{"formula": "CuZr4O2", "sg": "Cmcm", "xc": "r2SCAN", "shear modulus [GPa]": 81.6, "E-modulus [GPa]": 211, "transverse contraction ratio": 0.30, "ρ [g/cm3]": 7.21, "bulk modulus [GPa]": 172, "universal elastic anisotropy index": 0.30}
{"formula": "InMgAgF6", "sg": "P4_2nm", "xc": "HSE06", "calculated VBM–CBM gap [eV]": 3.61}
{"formula": "VTa2Se6", "sg": "C2/m", "xc": "r2SCAN+rVV10", "monolayer IP [eV]": 5.32, "single-layer electron affinity [eV]": 5.21, "monolayer thickness excluding van der Waals radii [Å]": 3.32, "stacking period per layer in the parent crystal [Å]": 6.36, "minimum interlayer atom–atom distance [Å]": 3.75}
{"formula": "Fe8Ge2B3", "sg": "Pmmn", "xc": "r2SCAN", "electric field gradient V_zz at Ge [×10²¹ V/m²]": 8.93, "EFG asymmetry parameter η at the Ge site": 0.54, "absolute value of the nuclear quadrupole coupling constant of germanium [MHz]": 42.3, "maximum germanium nuclear quadrupole resonance (NQR) frequency [MHz]": 6.88}
{"formula": "BaAgS2O8", "sg": "P-1", "xc": "r2SCAN", "paramagnetic Curie–Weiss temperature [K]": -24}
{"formula": "Hg5SSe4", "sg": "I-4m2", "xc": "Stillinger-Weber (force field)", "lowest ω_opt(Γ) (< 0 if imaginary) [cm^-1]": 35.99}
{"formula": "K3H2F", "sg": "Immm", "case": "under 4.5 GPa pressure", "xc": "PBEsol", "calculated VBM–CBM gap [eV]": 3.79}
{"formula": "InCuSeS", "sg": "I2_12_12_1", "xc": "r2SCAN + SOC", "remark": "The undoped crystal's own electrons and holes change the coefficient by 10 μV/K or more up to 10¹⁸ per cm³ at 300 K, up to 10¹⁹ at 600 K and up to 10²⁰ at 900 K, and the second set's often at heavier doping and lower temperature too. Those values, of which some even have their sign reversed, hang on the gap, and on giving electrons and holes the same relaxation time. r2SCAN usually makes a gap too narrow. HSE06 gives these bands a gap of 0.97 eV", "intrinsic c-axis thermopower at 300 K [μV K⁻¹]": -254, "intrinsic c-axis thermopower at 600 K [μV K⁻¹]": -125, "intrinsic c-axis thermopower at 900 K [μV K⁻¹]": -89}
{"formula": "Co6VSi", "sg": "P4/mmm", "xc": "r2SCAN + SOC", "magnetocrystalline anisotropy K [MJ/m³]": 0.19, "magnetic anisotropy energy (MAE) [meV per magnetic atom]": 0.015, "anisotropy field [T]": 0.55, "magnetic hardness parameter": 0.56, "BH_max limit [kJ/m³]": 153, "μ₀M_spin [T]": 0.88}
{"formula": "CuNaKP2O7", "sg": "P2_1/c", "xc": "r2SCAN+U", "mean Bader effective charge Q_B of K [e]": 0.89, "mean Bader effective charge Q_B of Na [e]": 0.90, "mean Bader effective charge Q_B of Cu [e]": 1.30, "mean Bader effective charge Q_B of P [e]": 3.85, "mean Bader effective charge Q_B of O [e]": -1.54}
{"formula": "Ba3Pd2Sn4", "sg": "C2/m", "xc": "r2SCAN", "Im ε_inter at ħω = 3 eV": 9.0, "Im ε_inter at ħω = 5 eV": 5.6}
{"formula": "Zn5TiZr4", "sg": "P4/mmm", "case": "(110)-oriented surface, thickness t = 9.2 Å", "xc": "r2SCAN", "work function φ [eV]": 4.05}